Simulation summary

When LiCd2AlTe4 (space group Pmn21) is calculated with HSE06+D3, the unit cell volume (16 atoms) is 490.6 Å³.

When Ca$_{2}$AgAuO$_{4}$ (space group C2/m) is calculated with DFT-HSE06, the conventional cell volume (Z = 2) is 221.5 Å³ and the volume per atom is 13.84 Å³.

We ran MACE-MPA-0 (machine-learned potential) on SrCuS$_{2}$ (space group Cmcm) and found that its unit cell volume is 375.2 Å³ and its number of atoms in the cell is 16.

When Ga$_{3}$AsP$_{2}$O$_{12}$ (space group C2) is calculated with DFT-PBEsol, the conventional cell volume (Z = 2) is 477.0 Å³ and the volume per atom is 13.25 Å³.

When CuCd$_{2}$InSe$_{4}$ (space group Cm) is calculated with SOGGA, the unit cell volume (16 atoms) is 412.9 Å³.

When RbIrPoO6 (space group P312) is calculated with DFT-HSE06, the volume of the unit cell (Z = 1) is 160.1 Å³ and the volume per atom is 17.79 Å³.

We ran DFT-r2SCAN on Y2AgS (space group Cmcm) and found that its conventional cell volume (Z = 4) is 369.1 Å³.

When MnSb$_{7}$ (space group R-3m) is calculated with DFT-r2SCAN, the unit cell volume (hexagonal axes) is 667.7 Å³ and the number of formula units Z is 3.

We ran DFT-r2SCAN on α-PbF2 (space group Pnma) and found that its volume of the conventional unit cell is 191.6 Å³ and its number of atoms in the cell is 12.

When Rb$_{3}$PbHg$_{2}$F$_{9}$ (space group P-3m1) is calculated with DFT-r2SCAN, the unit cell volume (Z = 1) is 297.3 Å³ and the volume per atom is 19.82 Å³.

When Ni$_{3}$Ga$_{2}$Ge (space group C2/m) is calculated with DFT-r2SCAN, the volume of the conventional unit cell (48 atoms) is 632.2 Å³.

When GaAlSbBi (space group R3m) is calculated with MACE-MPA-0 (machine-learned potential), the conventional cell volume (hexagonal axes, 12 atoms) is 378.1 Å³.

We ran DFT-r2SCAN on Al$_{3}$SiO$_{5}$N (space group P1) and found that its volume of the unit cell (10 atoms) is 84.10 Å³ and its volume per atom is 8.410 Å³.

When TbMo$_{2}$Fe$_{10}$ (space group Immm) is calculated with DFT-PBE, the volume of the conventional unit cell (Z = 2) is 345.0 Å³.

When Mg$_{2}$Ni$_{3}$As (space group R-3m) is calculated with MS-PBEl, the conventional cell volume (hexagonal axes, Z = 3) is 243.5 Å³.

When Rb$_{6}$Br$_{2}$Cl$_{3}$F (space group C2/m) is calculated with r2SCAN+rVV10, the cell volume V is 829.7 Å³ and the number of formula units Z is 2.

When LiHoCdP2 (space group P3m1) is calculated with DFT-r2SCAN, the unit cell volume is 100.3 Å³ and the number of formula units Z is 1.

We ran DFT-r2SCAN on KSc$_{3}$Se$_{4}$ (space group R-3m) and found that its unit cell volume (hexagonal axes, Z = 3) is 554.2 Å³ and its volume per atom is 23.09 Å³.

When Ca$_{3}$Cu$_{3}$As$_{2}$Sb (space group P-62m) is calculated with DFT-PBEsol, the unit cell volume (Z = 1) is 172.4 Å³.

We ran DFT-r2SCAN on CaRh (space group Pm-3m) and found that its cell volume (2 atoms) is 38.96 Å³.

We ran DFT-PBEsol on MnV2N3 (space group Amm2) and found that its unit cell volume (Z = 2) is 100.1 Å³.

We ran DFT-PBEsol on Cs2MoCl4Br2 (space group I4/mmm) and found that its cell volume is 552.5 Å³ and its number of atoms in the cell is 18.

When Nb$_{4}$Zn (space group Fmmm) is calculated with DFT-r2SCAN, the conventional cell volume (20 atoms) is 345.9 Å³ and the volume per atom is 17.29 Å³.

We ran revPBE on zircon TbVO$_{4}$ and found that its volume of the conventional unit cell (Z = 4) is 337.7 Å³ and its volume per atom is 14.07 Å³.

When NbNiGe (space group I4/mmm) is calculated with DFT-PBEsol, the conventional cell volume (12 atoms) is 168.5 Å³ and the volume per atom is 14.04 Å³.

We ran DFT-r2SCAN on In$_{2}$Ga$_{4}$P$_{3}$As$_{3}$ (space group P1) and found that its unit cell volume is 278.4 Å³, its number of atoms in the cell is 12 and its volume per atom is 23.20 Å³.

We ran DFT-HSE06 on Mg3TeO6 (space group R-3) and found that its cell volume (hexagonal axes, Z = 6) is 659.4 Å³.

We ran DFT-r2SCAN on Fe$_{3}$Rh$_{4}$ (space group I4/mmm) and found that its unit cell volume (Z = 2) is 188.9 Å³ and its volume per atom is 13.49 Å³.

When GaPbS (space group R-3m) is calculated with optPBE-vdW, the unit cell volume (hexagonal axes, 18 atoms) is 480.3 Å³ and the volume per atom is 26.69 Å³.

We ran DFT-PBEsol on AuCu3-type ScIn$_{3}$ and found that its conventional cell volume is 88.35 Å³, its number of atoms in the cell is 4 and its volume per atom is 22.09 Å³.

We ran DFT-r2SCAN on CuPtSbSe3 (space group P212121) and found that its conventional cell volume (Z = 4) is 536.9 Å³ and its volume per atom is 22.37 Å³.

When InGaAs$_{2}$ (space group P3m1) is calculated with MACE-MPA-0 (machine-learned potential), the unit cell volume (12 atoms) is 322.3 Å³ and the volume per atom is 26.86 Å³.